First-principles data

r²SCAN predicts that rock-salt InN in Fm-3m has a cell volume of 100.9 Å³ and a number of formula units Z of 4.

SG4 predicts that Sn₃Pd₂ in P-3m1 has a cell volume (5 atoms) of 104.4 Å³.

GGA-PBEsol predicts that Au2AsPO8 in P-4 has a cell volume of 157.6 Å³ and a number of atoms in the cell of 12.

PET-OMat-S (machine-learned potential) predicts that Al₂GaInP₄ in Pm has a cell volume (8 atoms) of 177.2 Å³.

r²SCAN gives RhThAs in F-43m a cell volume of 274.1 Å³, a number of formula units Z of 4 and a volume per atom of 22.84 Å³.

r2SCAN+rVV10 predicts that SnU₂K₂Se₆ in C2/m has a cell volume of 702.5 Å³ and a number of formula units Z of 2.

GGA-PBEsol gives Hf₄CN₂ in Cmme a cell volume of 371.2 Å³ and a number of formula units Z of 4.

PET-MAD-S 1.6 (machine-learned potential) predicts that SnPt₂Si in Pmn2₁ has a cell volume of 138.1 Å³ and a number of formula units Z of 2.

GGA-PBEsol predicts that TlRbTe in Pnma has a cell volume of 488.9 Å³, a number of atoms in the cell of 12 and a volume per atom of 40.74 Å³.

LDA gives Te-I a cell volume of 94.37 Å³ and a number of atoms in the cell of 3.

r²SCAN predicts that Al₆Co₅Fe₅Si₄ in I-4 has a cell volume of 429.6 Å³ and a number of atoms in the cell of 40.

MACE-MPA-0 (machine-learned potential) predicts that gamma-Ge3N4 in Fd-3m has a cell volume of 576.4 Å³ and a number of atoms in the cell of 56.

GGA-PBEsol predicts that Al₆Ga₃Zr₂Hf in Fmmm has a cell volume of 820.2 Å³ and a number of formula units Z of 4.

GGA-PBEsol gives BiSrRb in P4/nmm a cell volume of 278.2 Å³, a number of formula units Z of 2 and a volume per atom of 46.36 Å³.

PBEsol+D3(BJ) predicts that zinc-blende CdTe has a cell volume of 265.6 Å³ and a number of formula units Z of 4.

r2SCAN+rVV10 gives Ga₂SiS in P-4m2 a cell volume of 85.68 Å³ and a number of atoms in the cell of 4.